BaAlAs2 (space group Immm) / r2SCAN+rVV10 / unscreened Drude plasma frequency ħω_p: 3.33 eV / minimum unscreened ħω_p over polarizations: 1.09 eV / lowest plasmon excitation energy: 12.68 eV / solar absorptance at zero transmittance: 62 % / fraction of daylight transmitted by a 10-nm-thick film: 58 % / width of the hyperbolic region: 1.42 eV
Zn₅Ag₂Cu (space group #139) / r²SCAN / unscreened Drude plasma frequency ħω_p: 8.73 eV / minimum unscreened ħω_p over polarizations: 8.54 eV / lowest plasmon excitation energy: 10.87 eV / Q_LSP (−ε′/ε″) at 633 nm: 0.89 / solar absorptance at zero transmittance: 22 % / fraction of daylight transmitted by a 10-nm-thick film: 24 %
SnPtMgCa (space group #36) / r²SCAN / unscreened Drude plasma frequency ħω_p: 3.83 eV / minimum unscreened ħω_p over polarizations: 3.36 eV / lowest plasmon excitation energy: 12.44 eV / solar absorptance at zero transmittance: 46 % / fraction of daylight transmitted by a 10-nm-thick film: 33 % / width of the hyperbolic region: 0.00 eV
InPd₁₄Ti (space group #123) / r²SCAN / unscreened Drude plasma frequency ħω_p: 4.12 eV / minimum unscreened ħω_p over polarizations: 3.67 eV / Q_LSP (−ε′/ε″) at 633 nm: 0.59 / solar absorptance at zero transmittance: 30 % / fraction of daylight transmitted by a 10-nm-thick film: 19 % / width of the hyperbolic region: 0.00 eV
Ti4Nb5In2 (space group C2/m) / r²SCAN / unscreened Drude plasma frequency ħω_p: 2.98 eV / minimum unscreened ħω_p over polarizations: 2.13 eV / lowest plasmon excitation energy: 18.35 eV / Q_LSP (−ε′/ε″) at 633 nm: 0.14 / solar absorptance at zero transmittance: 38 % / fraction of daylight transmitted by a 10-nm-thick film: 20 %
Ti3Pt2Ga (space group P4/mmm) / r²SCAN / unscreened Drude plasma frequency ħω_p: 3.65 eV / minimum unscreened ħω_p over polarizations: 2.75 eV / lowest plasmon excitation energy: 13.16 eV / Q_LSP (−ε′/ε″) at 633 nm: 0.01 / solar absorptance at zero transmittance: 42 % / fraction of daylight transmitted by a 10-nm-thick film: 21 %
Lu2Au2Sn (space group P42/mnm) / r²SCAN / unscreened Drude plasma frequency ħω_p: 3.22 eV / minimum unscreened ħω_p over polarizations: 2.82 eV / lowest plasmon excitation energy: 14.62 eV / Q_LSP (−ε′/ε″) at 633 nm: 0.05 / solar absorptance at zero transmittance: 36 % / fraction of daylight transmitted by a 10-nm-thick film: 18 %
Mo₂TiSi₆ (space group #21) / r²SCAN / unscreened Drude plasma frequency ħω_p: 2.14 eV / minimum unscreened ħω_p over polarizations: 1.78 eV / lowest plasmon excitation energy: 21.40 eV / solar absorptance at zero transmittance: 51 % / fraction of daylight transmitted by a 10-nm-thick film: 18 % / width of the hyperbolic region: 0.00 eV
Sc6Rh7Ga16 (space group Fm-3m) / r²SCAN / unscreened Drude plasma frequency ħω_p: 1.80 eV / lowest plasmon excitation energy: 16.32 eV / solar absorptance at zero transmittance: 43 % / fraction of daylight transmitted by a 10-nm-thick film: 28 % / average imaginary part of the interband relative permittivity (800–2500 nm): 47
NiZrSc₄ (space group #123) / r²SCAN / unscreened Drude plasma frequency ħω_p: 3.41 eV / minimum unscreened ħω_p over polarizations: 2.98 eV / lowest plasmon excitation energy: 13.62 eV / Q_LSP (−ε′/ε″) at 633 nm: 0.29 / solar absorptance at zero transmittance: 42 % / fraction of daylight transmitted by a 10-nm-thick film: 36 %
Rh2MoIn (space group P4/mmm) / r²SCAN / unscreened Drude plasma frequency ħω_p: 5.65 eV / lowest plasmon excitation energy: 11.93 eV / Q_LSP (−ε′/ε″) at 633 nm: 0.07 / solar absorptance at zero transmittance: 36 % / fraction of daylight transmitted by a 10-nm-thick film: 17 % / width of the hyperbolic region: 0.00 eV
AlAuRh₂ (space group #123) / r²SCAN / unscreened Drude plasma frequency ħω_p: 5.87 eV / minimum unscreened ħω_p over polarizations: 4.23 eV / lowest plasmon excitation energy: 21.64 eV / Q_LSP (−ε′/ε″) at 633 nm: 0.16 / solar absorptance at zero transmittance: 36 % / fraction of daylight transmitted by a 10-nm-thick film: 23 %